First-principles data

formula & symmetry & case & functional & remark & surface formation energy [J/m2] \\
\hline
LiLa2SbO6 & P21/c & (011) surface & DFT (r2SCAN) & perhaps lowered by a distortion & 1.2 \\
InGe$_{3}$C$_{3}$N(102) surface & No. 6 & - & DFT (r2SCAN) & may be polar & 2.2 \\
BaGe$_{2}$ (barium digermanide) & No. 164 & (11$\bar{2}$2) surface plane & DFT (r2SCAN) & - & 0.5 \\
BaV$_{2}$O$_{6}$ (barium metavanadate) & No. 55 & (101) surface plane & r2SCAN+rVV10 & - & 0.6 \\
EuPdGa$_{3}$(001) surface & No. 63 & a half layer of Ga termination above EuPdGa & DFT (r2SCAN) & - & 1.2 \\
Hf2Ti3N4 & P-3m1 & (10-12) surface & DFT (r2SCAN) & - & 2.1 \\
Cu3Be & P4/mmm & (001) surface & DFT (r2SCAN) & - & 1.8 \\
Cr8O21 & P-1 & (011) surface & DFT (r2SCAN) & - & 0.3 \\
MnCoCuGe$_{2}$(011) surface & No. 51 & - & DFT (r2SCAN) & - & 1.3 \\
Zr$_{4}$AuAs(101) surface & No. 124 & 6.3 Å slab & DFT (PBEsol) & - & 1.8 \\
Ag2HgGeS3Se & Cm & (010) surface, 15.9 Å film & r2SCAN+SOC & doubtful: it includes the strain energy of another functional's geometry & 0.3 \\
TiRhAs(110) surface & No. 216 & 10.3 Å slab & DFT (r2SCAN) & - & 1.8 \\
Cu$_{6}$NbO$_{8}$(001) surface & No. 97 & - & DFT (r2SCAN) & - & 0.6 \\
ScRhCu$_{2}$(100) surface & No. 139 & 5.5 Å slab & hybrid DFT (HSE06) & doubtful: it includes the strain energy of another functional's geometry & 1.9 \\
CaY$_{3}$O$_{2}$N$_{2}$(001) surface & No. 12 & - & DFT (r2SCAN) & - & 1.1 \\
K$_{2}$SnCl$_{4}$·H$_{2}$O(100) surface & No. 62 & 2 Cl termination above H, Sn, HO and 2 K & DFT (r2SCAN) & - & 0.2 \\